| compound | symmetry | functional | unit cell volume [Å³] | number of formula units Z |
|---|---|---|---|---|
| Sc3RhNi2 | P4/mmm | MACE-MPA-0 (machine-learned potential) | 97.63 | 1 |